Formula, Symmetry, System, Functional, Result
Sc2AsS, "R-3m, No. 166", spin-orbit: if heavy, DFT-r2SCAN, "logarithmically averaged phonon energy ħω_log 23.5 meV; λ × mean-squared phonon energy from r2SCAN (SOC correction included, if any) 208 meV²"
V3N, "C222_1, No. 20", spin-orbit: if heavy, DFT-r2SCAN, "logarithmically averaged phonon energy ħω_log 25.9 meV; London magnetic penetration depth of the defect-free crystal (r2SCAN plus any SOC correction) 79 nm; ξ_0 (clean limit, r2SCAN + any SOC correction) 176 nm; r2SCAN Fermi-surface spread of the superconducting gap Δ_k, including any spin-orbit correction 41 %; λ × mean-squared phonon energy from r2SCAN (SOC correction included, if any) 516 meV²"